rhombohedral Zr4CN3 [R-3m, rhombohedral]
functional: DFT (r2SCAN)
magnetic moment per atom: 0.00 Bohr magnetons per atom

tetragonal sodium silver niobium selenide Na2AgNbSe4 [I-42m, tetragonal]
functional: DFT (r2SCAN)
electric field gradient Vzz at Na: 0.61 ×10²¹ V/m²
EFG asymmetry parameter η at the Na site: 1
magnitude of e²qQ/h at the Na site: 1.53 MHz
frequency of the uppermost Na NQR line: 0.883 MHz
electric field gradient Vzz at Ag: -4.79 ×10²¹ V/m²
EFG asymmetry parameter η at the Ag site: 0.00

Ag2Al2SeS3 [C2]
functional: DFT (r2SCAN)
stiffness matrix element C46: -4.8 GPa

monoclinic thallium cadmium vanadium bromide TlCdVBr6 [C2, monoclinic]
functional: r2SCAN+U+rVV10
absolute local spin moment on V including SOC: 1.86 μB